Calculated properties

Compound & Space group & System & Method & Result \\
\hline
Zr3Zn3Al2 & Cmcm, #63 & - & r²SCAN & Zn–Zn nearest-neighbor distance 2.43 Å; shortest Zn–Al distance 2.46 Å; shortest Zr–Zn distance 2.79 Å \\
KBaVS4 & P21/m, #11 & - & r²SCAN+rVV10 & theoretical Eg (direct) 1.81 eV \\
CuAu2F8 & P21/c, #14 & - & r²SCAN & Cu-projected ⟨ωph⟩ 204 1/cm; Au-projected ⟨ωph⟩ 144 1/cm; F-projected ⟨ωph⟩ 318 1/cm \\
SrSF & Cmce, #64 & mobile holes (h⁺) & HSE06 + spin-orbit coupling & maximum PF/τ at 300 K 8.9 ×10¹⁰ W/(m K² s); maximum PF/τ at 600 K 17 ×10¹⁰ W/(m K² s); maximum PF/τ at 900 K 25 ×10¹⁰ W/(m K² s) \\